Computed values

## tetragonal Ca2AgSb (P4/mmm)
r²SCAN+rVV10 results
Ca 3d projected DOS at the Fermi level (states/eV per Ca atom): 0.16
Ag 4d projected DOS at the Fermi level (states/eV per Ag atom): 0.021
Sb 5s projected DOS at the Fermi level (states/eV per Sb atom): 0.009
Sb 5p projected DOS at the Fermi level (states/eV per Sb atom): 0.40

## hexagonal Y6AgGe2 (P-62m)
r²SCAN results
Y 4d projected DOS at the Fermi level (states/eV per Y atom): 0.57
Ag 4d projected DOS at the Fermi level (states/eV per Ag atom): 0.036
Ge 4s projected DOS at the Fermi level (states/eV per Ge atom): 0.004
Ge 4p projected DOS at the Fermi level (states/eV per Ge atom): 0.065

## rhombohedral SrMg2Ag4Zn (R-3m)
r²SCAN results
Sr 4d projected DOS at the Fermi level (states/eV per Sr atom): 0.70
Ag 4d projected DOS at the Fermi level (states/eV per Ag atom): 0.027
Zn 3d projected DOS at the Fermi level (states/eV per Zn atom): 0.004

## orthorhombic ordered Ta0.25Nb0.75Mo (Pmmm)
r²SCAN results
Ta 5d projected DOS at the Fermi level (states/eV per Ta atom): 0.36
Nb 4d projected DOS at the Fermi level (states/eV per Nb atom): 0.37
Mo 4d projected DOS at the Fermi level (states/eV per Mo atom): 0.54